Computed values

According to r2SCAN, Ga<sub>2</sub>Al<sub>2</sub>As<sub>2</sub>O<sub>9</sub> (Pbam) has a K/μ of 1.64, a P-wave velocity V<sub>P</sub> of 6.73 km/s, a transverse sound velocity of 3.91 km/s, an average elastic wave velocity v<sub>m</sub> of 4.33 km/s, a Debye temp. of 570 K and a minimal lattice thermal conductivity (k<sub>min</sub>) of 1.6 W m-1 K-1.
According to r2SCAN, the calcium aluminum oxide Ca<sub>2</sub>Al<sub>2</sub>O<sub>5</sub> (Fmmm) has a K/μ of 1.92, a P-wave velocity V<sub>P</sub> of 8.46 km/s, a transverse sound velocity of 4.68 km/s, an average elastic wave velocity v<sub>m</sub> of 5.22 km/s, a Debye temp. of 691 K and a minimal lattice thermal conductivity (k<sub>min</sub>) of 2.0 W m-1 K-1.
According to r2SCAN, Na4(SeO4)2·3H2O (Fdd2) has a K/μ of 1.82, a P-wave velocity V<sub>P</sub> of 4.58 km/s, a transverse sound velocity of 2.58 km/s, an average elastic wave velocity v<sub>m</sub> of 2.87 km/s, a Debye temp. of 383 K and a minimal lattice thermal conductivity (k<sub>min</sub>) of 1.1 W m-1 K-1.
At the r2SCAN level, Ca<sub>5</sub>Ge<sub>2</sub>P (I4/mcm) shows a K/μ of 1.36, a P-wave velocity V<sub>P</sub> of 5.43 km/s, a transverse sound velocity of 3.31 km/s, an average elastic wave velocity v<sub>m</sub> of 3.66 km/s, a Debye temp. of 367 K and a minimal lattice thermal conductivity (k<sub>min</sub>) of 0.76 W m-1 K-1.